According to r2SCAN, Ba8Au2Si (Cm) has a field gradient Vzz (Si) of 1.25 ×10²¹ V/m² and a field gradient's asymmetry (Si) of 0.20.

According to r²SCAN+U shifted to the HSE06 gap, LaCr2CmO6 (Pmc2_1) has a refractive index at long wavelengths of 2.19, an electronic permittivity of 4.81, a refractive index at 589 nm of 2.24, a birefringence at long wavelengths of 0.016, a birefringence at 589 nm of 0.016 and a Abbe number of 34.

At the r2SCAN level, Y2Rh2Al (C2/c) shows a volume of 20.2 Å³ per atom.

At the r2SCAN level, Mg2ZnTe3 (Cmc2_1) (temperature: 300) shows a lattice thermal conductivity along c at 300 K by the Boltzmann equation in r2SCAN of 10.81 W/(m K).

According to TASK, In2GaP2As (Immm) (pressure: 20 GPa) has a reflectance at 589 nm of 25.61 %, a refractive index at 589 nm of 2.852, a refractive index at 193 nm of 1.057 and an extinction coefficient at 193 nm of 2.486.

At the r²SCAN+SOC level, the Hf_Sc defect (site 1 of 3) in MgSc3Pt2 (Pmc2_1) (substitution level 1/12) shows a density of states within about 0.4 eV of the Fermi level of 0.716 states/eV per atom.

According to r2SCAN, Ni2ZnSi2 (P-3m1) has an electrons per atom (filled shells, Ni 3d) of 9.0, a band centre from the Fermi level (filled shells, Ni 3d) of -2.98 eV, an electrons per atom (filled shells, Zn 3d) of 10, a band centre from the Fermi level (filled shells, Zn 3d) of -8.07 eV, an electrons per atom (filled shells, Si 3p) of 3.1 and a band centre from the Fermi level (filled shells, Si 3p) of -4.98 eV.

According to r2SCAN, La2ScZn3Ga4 (P-4m2) has an interband ε2 (0.5 eV) of 63, an interband ε2 (0.75 eV) of 45, an interband ε2 (1 eV) of 37, an interband ε2 (1.25 eV) of 33, an interband ε2 (1.5 eV) of 30 and an interband ε2 (2 eV) of 25.

According to r²SCAN with HSE06 band edges, the F_S defect in Cu2MgSiS4 (I-42m) (in the growth regime where the defect forms most readily) has a formation energy with Fermi level at valence band top (charge +1) of 0.80 eV and a formation energy with Fermi level at valence band top (charge -1) of 4.20 eV.

At the r2SCAN level, BaCu2Ag (R-3m) shows an electrons per atom (filled shells, Ba 5p) of 6.0, a band centre from the Fermi level (filled shells, Ba 5p) of -14.09 eV, an electrons per atom (filled shells, Cu 3d) of 9.8, a band centre from the Fermi level (filled shells, Cu 3d) of -2.70 eV, an electrons per atom (filled shells, Ag 4d) of 9.9 and a band centre from the Fermi level (filled shells, Ag 4d) of -5.09 eV.

At the r2SCAN level, B3AlSb4 (Pm) (remark: without LO-TO splitting) shows a top optical phonon of 586 cm⁻¹.

According to r2SCAN, YRu6As4 (P-6m2) has an energy of formation of -0.50 eV per atom.